Simulation summary

PBEsol gives YTlTe2 in R-3m a unit cell volume (hexagonal axes) of 395.3 Å³, a number of atoms in the cell of 12 and a volume per atom of 32.94 Å³.
HSE06 predicts that K2CdGeCl6 in R3 has a conventional cell volume (hexagonal axes) of 839.7 Å³ and a number of formula units Z of 3.
rev-vdW-DF2 gives TaSeS in P-3m1 a cell volume of 246.4 Å³ and a number of atoms in the cell of 12.
r2SCAN gives Ni2CuAl3 in P-3m1 a unit cell volume (Z = 1) of 72.42 Å³.
r2SCAN predicts that Ta4GaGe in I422 has a volume of the unit cell (Z = 2) of 200.8 Å³.
r2SCAN gives Sn2HfTiO6 in Amm2 a volume of the unit cell of 269.5 Å³, a number of formula units Z of 2 and a volume per atom of 13.48 Å³.
r2SCAN gives YHfGe2N5 in P21/m a volume of the unit cell (Z = 2) of 238.9 Å³.
PET-OMat-S (machine-learned potential) gives Pt2PdNiSi4 in Pm a unit cell volume of 115.8 Å³, a number of formula units Z of 1 and a volume per atom of 14.48 Å³.
PET-OMat-S (machine-learned potential) gives Sc2PSb in P63/mmc a volume of the conventional unit cell of 175.4 Å³, a number of formula units Z of 2 and a volume per atom of 21.93 Å³.
PBEsol gives MnCoNiAu6 in Cm a cell volume (Z = 2) of 274.9 Å³.
HSE06 gives Sn4C2TeSe in P-6m2 a volume of the unit cell of 159.8 Å³ and a number of formula units Z of 1.
r2SCAN gives Co2IrSb in I-4m2 a cell volume V (8 atoms) of 109.9 Å³.
SevenNet-l3i5 (machine-learned potential) predicts that TiVC2 in P4/mmm has a cell volume V (4 atoms) of 38.22 Å³ and a volume per atom of 9.555 Å³.
r2SCAN gives arsenic selenide in Cmcm a unit-cell volume of 578.0 Å³ and a number of atoms in the cell of 20.
r2SCAN gives KPt4Si3 in P4/mmm a conventional cell volume of 136.0 Å³ and a number of atoms in the cell of 8.
r2SCAN predicts that Sc3MnC3 in Cmcm has a volume of the conventional unit cell (28 atoms) of 369.0 Å³.
PET-OMat-S (machine-learned potential) gives IrNi in P-3m1 a unit cell volume of 51.94 Å³ and a number of atoms in the cell of 4.
r2SCAN+U gives CuCdCr4O8 in I-4m2 a unit-cell volume of 303.0 Å³, a number of formula units Z of 2 and a volume per atom of 10.82 Å³.
r2SCAN-L gives Zr2GeC in R3m a unit cell volume (hexagonal axes, Z = 3) of 199.6 Å³.
optB86b-vdW predicts that AgAu7(SeO3)8 in P-1 has a conventional cell volume (Z = 1) of 624.8 Å³.
bond-order (force field) gives hexagonal cadmium telluride a volume of the unit cell (4 atoms) of 136.4 Å³.
PET-OMat-S (machine-learned potential) predicts that MnFeNi2 in Pmmm has a volume of the unit cell of 46.86 Å³ and a number of atoms in the cell of 4.
r2SCAN gives SrRh2Se6 in P-31m a cell volume (9 atoms) of 212.3 Å³.
PBE predicts that LiYRh4B4 in F222 has a volume of the conventional unit cell (Z = 4) of 560.4 Å³ and a volume per atom of 14.01 Å³.